Compound, Symmetry, Theory, Remark, Result
MoCr3Li4O8, "C2, monoclinic", DFT-HSE06, -, magnetic moment 0.00 μB/formula unit
antiperovskite InNi3N, -, r2SCAN+rVV10, -, total spin moment per formula unit 0.00 μB
Mo3V2Li5O10, "P1, triclinic", r2SCAN+U+rVV10, -, magnetic moment 0.00 μB/formula unit
aluminum trifluoride, "Pnma, orthorhombic", DFT-r2SCAN, -, magnetic moment 0.00 μB/formula unit
Cs4PdPb4, P42/n, DFT-r2SCAN, -, magnetic moment 0.00 μB/formula unit
Tb3Sb5O12, "I-43m, cubic", DFT-r2SCAN, 4f moments left out, total magnetic moment 0.00 μB per formula unit
alpha-yttrium sulfide fluoride, "P4/nmm, tetragonal", optB86b-vdW, -, magnetic moment 0.00 μB/formula unit
Sr3AsP, "R3c, rhombohedral", DFT-r2SCAN, -, total spin moment 0.00 μB per formula unit
ZnCdMgBi2Br12, "P312, trigonal", DFT-r2SCAN, -, total magnetic moment 0.00 μB per formula unit
Ac2Ca3Ge4, "P21/c, monoclinic", DFT-r2SCAN, -, total spin moment 0.00 μB per formula unit
Tl2PbZrSe4, C2/c, r2SCAN+rVV10, -, magnetic moment 0.00 μB per formula unit
InRh2Fe, "Pm-3m, cubic", SOGGA, another spin order may be lower, total magnetic moment 4.19 μB/formula unit